[r²SCAN] CuIr₁₈O₄₀ (space group Pmm2): cell volume (59 atoms) = 634.2 Å³
[Stillinger-Weber (force field)] ordered Cd₀.₅Hg₀.₅Te (space group P4̄m2): cell volume = 135.4 Å³, number of atoms in the cell = 4
[N12] SbOF (antimony(III) oxyfluoride) (space group R3̄m): cell volume (hexagonal axes) = 277.9 Å³, number of atoms in the cell = 18
[r²SCAN] Zr₄ZnP (space group P4/mcc): cell volume (12 atoms) = 231.0 Å³
[r²SCAN] NaCoSi2O6 (space group P43212): cell volume (Z = 4) = 539.6 Å³
[mBEEF] PtCuGaCd (space group F4̄3m): cell volume = 243.5 Å³, number of atoms in the cell = 16
[SevenNet-l3i5 (machine-learned potential)] TiTaRe₂ (space group Pmmm): cell volume = 63.44 Å³, number of formula units Z = 1, volume per atom = 15.86 Å³
[r²SCAN] bct erbium rhodium boride: cell volume = 828.0 Å³, number of atoms in the cell = 72
[r2SCAN+SOC] MgGa₃ (space group Pm3̄m): cell volume (4 atoms) = 70.77 Å³
[PET-OMat-S (machine-learned potential)] ZrTi₂N₂O (space group I4mm): cell volume = 128.6 Å³, number of atoms in the cell = 12
[GGA-PBEsol] Zn₅S₃Se₂ (space group Immm): cell volume = 335.6 Å³, number of formula units Z = 2
[DFT-LDA] InGaSb2 (space group P3m1): cell volume = 123.0 Å³, number of atoms in the cell = 4